At the BEEF-vdW level, WV3Si2C6 (P3m1) shows a volume of the conventional unit cell of 137.7 Å³ and a number of atoms in the cell of 12. According to r²SCAN, BeV2C2 (P6_3/mmc) has a volume of the conventional unit cell of 84.40 Å³ and a number of formula units Z of 2. At the GGA-PBEsol level, Ga2Cu3Au3 (Pmmm) shows a volume of the conventional unit cell (Z = 1) of 115.5 Å³. According to HSE06, Li9NS3 (Pm-3m) has a volume of the conventional unit cell of 163.0 Å³ and a number of atoms in the cell of 13. At the GGA-PBEsol level, Ga2SSe2 (Imm2) shows a volume of the conventional unit cell (Z = 2) of 234.6 Å³. According to GAM, Zn2CuLaGe (Fmm2) has a volume of the conventional unit cell of 396.2 Å³ and a number of atoms in the cell of 20. At the PW91 level, InNiLi2 (F-43m) shows a volume of the conventional unit cell of 240.2 Å³ and a number of atoms in the cell of 16. According to r2SCAN+rVV10+SOC, Au2LaSrP2 (P-3m1) has a volume of the conventional unit cell (Z = 1) of 134.5 Å³.